DFT results

Formula; Space group; Theory; Remark; Result
wurtzite GaSb; No. 186; RPBE; -; "conventional cell volume 126.0 Å³; number of atoms in the cell 4"
TeSe₂; No. 5; PET-MAD-S 1.6+D3(BJ) (machine-learned potential); doubtful: it relaxed to a cell whose proportions differ from the given one's by over 8%; "conventional cell volume 173.1 Å³; number of formula units Z 2"
La₂TiRh₄As₃; No. 115; r²SCAN; -; "cell volume V 185.2 Å³; number of atoms in the cell 10; volume per atom 18.52 Å³"
LaPdAs; No. 194; TM; -; "cell volume (Z = 2) 130.9 Å³; volume per atom 21.82 Å³"
Li₂MgNb₂O₇; No. 139; r2SCAN+rVV10; -; "unit cell volume (Z = 2) 272.5 Å³; volume per atom 11.36 Å³"
CuMgTeSe₃O₁₀; No. 1; r2SCAN+U+rVV10; -; "volume of the conventional unit cell 216.5 Å³; number of formula units Z 1"
YGaSe₂; No. 166; r²SCAN; -; "cell volume (hexagonal axes) 318.4 Å³; number of atoms in the cell 12"
CsGeSbCl6; P312; GGA-PBEsol; -; "unit-cell volume 314.1 Å³; number of formula units Z 1; volume per atom 34.90 Å³"